an anti-La2O3-type Mg3Sb2(0001) slab (top layer Mg, then Sb, from the bulk band edges) was studied in r2SCAN+rVV10, where its E_vac − E_CBM equals 2.96 eV. Experimentally, Mg3Sb2 (P-3m1) has a surface electron affinity of 3 eV.
The (010) surface of FeMoO4 [P2/c] (ending in 2 O over Mo, from the bulk band edges) was studied in r2SCAN+U, where its E_vac − E_CBM equals 5.72 eV.
The (010) surface of KCeSiS4 [P21/m] (ending in half a plane of S over KCeSiS2, from the bulk band edges) was studied in r2SCAN+rVV10, where its E_vac − E_CBM equals 4.01 eV.
a triclinic Cr10BaS16(010) slab [#2] (top layer 2 S, then BaCr2, from the bulk band edges) was studied in DFT-r2SCAN, where its E_vac − E_CBM equals 4.84 eV.
an orthorhombic LiRbBr2(001) slab [#63] (top layer a half-occupied layer of RbLiBr, then Br, from the bulk band edges) was studied in DFT-HSE06, where its E_vac − E_CBM equals 0.78 eV.
Within DFT-HSE06, a chalcopyrite magnesium germanium diphosphide(101) slab (top layer a half-occupied layer of P, then Mg, from the bulk band edges) is found to have an E_vac − E_CBM of 3.01 eV.
Within TASK, the (100) surface of SrBe2N2 [I4/mcm] (5.6 Å film) is found to have an E_vac − E_CBM of 1.33 eV.
an orthorhombic manganese(II) metasilicate(010) slab [#60] (top layer MnO2, then Mn, from the bulk band edges) was studied in r2SCAN+U, where its E_vac − E_CBM equals 2.84 eV.
Within DFT-HSE06, a half-Heusler PdScSb(100) slab [#216] (top layer Pd, then ScSb, from the bulk band edges) is found to have an E_vac − E_CBM of 3.21 eV.
Within HSE03, a Pb_Ga center in a sheet of GaInSSe (1 in 9) (remark: doubtful) is found to have an E_vac − E_CBM of 5.14 eV.
Within r2SCAN+rVV10, the (101) surface of AgGaTeS [I212121] (ending in Te over Ga, from the bulk band edges) is found to have an E_vac − E_CBM of 4.45 eV.
Within DFT-HSE06, a monoclinic NbBa2F8(130) slab [#8] (top layer F, then 2 F, from the bulk band edges) is found to have an E_vac − E_CBM of 3.87 eV.
a monoclinic Zn2CdTe3(010) slab [#9] (top layer CdZnTe, then Te, from the bulk band edges) was studied in DFT-HSE06, where its E_vac − E_CBM equals 3.65 eV.
an orthorhombic VSnO4(110) slab [#65] (top layer O, then V, from the bulk band edges) was studied in r2SCAN+U, where its E_vac − E_CBM equals 5.70 eV.
Within DFT-r2SCAN, the (100) surface of CaAlSiN3 [P21] (ending in AlN over Ca, from the bulk band edges) is found to have an E_vac − E_CBM of 0.03 eV.
a monoclinic lithium triniobate(001) slab [#14] (top layer O, then O, from the bulk band edges) was studied in DFT-r2SCAN, where its E_vac − E_CBM equals 5.39 eV.
a tetragonal PbCa4Te5(001) slab [#139] (15.8 Å film) was studied in DFT-r2SCAN, where its E_vac − E_CBM equals 2.87 eV.
The (101) surface of CdBeTe2 [I-42d] (ending in half a plane of Te over Cd, from the bulk band edges) was studied in DFT-HSE06, where its E_vac − E_CBM equals 2.51 eV.
Within DFT-r2SCAN, a tetragonal Cu2Bi2O2TeS(101) slab [#99] (top layer Te, then O, from the bulk band edges) is found to have an E_vac − E_CBM of 4.64 eV.